DFT results

HSE06+SOC gives the In₀.₇₅Ga₀.₂₅As₀.₈₁₂₅P₀.₁₈₇₅/InP heterojunction grown on InP(110) a ΔEc (second layer relative to the first layer) of 0.299 eV, a ΔEv (first layer relative to the second layer) of 0.440 eV, a computed band gap of the first layer of 0.646 eV and a computed band gap of the second layer of 1.38 eV.